With DFT (r2SCAN), we obtain for LiRuIrSi (space group F-43m) a states at Fermi level with spin-orbit coupling of 0.68 per eV per atom and a cohesive energy with spin-orbit coupling of 5.22 eV/atom.